the Hf-Pt-Cu compound Hf3Pt12Cu in P4/mmm, no. 123 was studied in r²SCAN, where its shortest Pt–Cu distance equals 2.75 Å, its shortest Pt–Pt distance equals 2.75 Å and its shortest Hf–Pt distance equals 2.76 Å.
Nb2Po4OCl10 in P-1 was studied in r2SCAN+rVV10, where its shortest Nb–O distance equals 1.89 Å, its shortest Nb–Cl distance equals 2.34 Å and its shortest Po–Po distance equals 2.87 Å.
TiRb3Cl4F2 in I4/mmm, no. 139 was studied in r2SCAN+U+rVV10, where its shortest Ti–F distance equals 1.86 Å, its shortest Ti–Cl distance equals 2.49 Å, its shortest Rb–F distance equals 2.61 Å and its shortest Rb–Cl distance equals 3.05 Å.
the Ba-Au-In compound Ba3Au2In in P4/mmm, no. 123 was studied in r²SCAN, where its shortest Ba–Au distance equals 3.46 Å and its shortest Ba–In distance equals 3.67 Å.
Within r²SCAN, the Ti-Nb-Al compound TiNbAl in Pnma, no. 62 is found to have a shortest Nb–Al distance of 2.75 Å and a shortest Ti–Al distance of 2.75 Å.
Mg3In4Ga2 in C2/c was studied in r²SCAN, where its shortest Ga–Ga distance equals 2.57 Å, its shortest Mg–Ga distance equals 2.84 Å and its shortest In–Ga distance equals 2.94 Å.
Within r²SCAN, the Ni-Pt compound Ni5Pt in Amm2, no. 38 is found to have a shortest Ni–Ni distance of 2.39 Å and a shortest Ni–Pt distance of 2.55 Å.
Within r²SCAN, the niobium telluride Nb5Te4 in I4/m, no. 87 is found to have a shortest Nb–Te distance of 2.79 Å and a shortest Nb–Nb distance of 2.95 Å.
the rubidium lithium selenide Rb3LiSe2 in Ibam, no. 72 was studied in r2SCAN+rVV10, where its shortest Li–Se distance equals 2.73 Å and its shortest Rb–Se distance equals 3.33 Å.
Within r²SCAN, the nickel rhodium germanide NiRhGe in Pnma, no. 62 is found to have a shortest Ni–Ge distance of 2.33 Å and a shortest Rh–Ge distance of 2.50 Å.
the rubidium lead copper fluoride Rb2PbCuF6 in I4/m, no. 87 was studied in r²SCAN, where its shortest Cu–F distance equals 1.92 Å, its shortest Pb–F distance equals 2.39 Å and its shortest Rb–F distance equals 2.93 Å.
Within r²SCAN, the Y-Mg-Al compound YMg2Al5 in I4/mmm, no. 139 is found to have a shortest Mg–Al distance of 2.96 Å and a shortest Y–Al distance of 2.98 Å.
K2NaNpCl6 in P21/c was studied in r2SCAN+rVV10, where its shortest Np–Cl distance equals 2.73 Å, its shortest Na–Cl distance equals 2.74 Å and its shortest K–Cl distance equals 3.10 Å.
Within r2SCAN+rVV10, SiTeSe in C2/m, no. 12 is found to have a shortest Si–Se distance of 2.27 Å and a shortest Si–Te distance of 2.51 Å.
TaAsO4 in C2/m, no. 12 was studied in r2SCAN+rVV10, where its shortest As–O distance equals 1.72 Å and its shortest Ta–O distance equals 1.93 Å.
Within r²SCAN, the potassium tin oxide K4SnO3 in Pbca, no. 61 is found to have a shortest Sn–O distance of 2.05 Å and a shortest K–O distance of 2.62 Å.